DFT results

crystal, space group, theory, number of electrons per f.u. not assigned to any atom
Sc6CO2N2, C2/m, DFT-r2SCAN, 0.63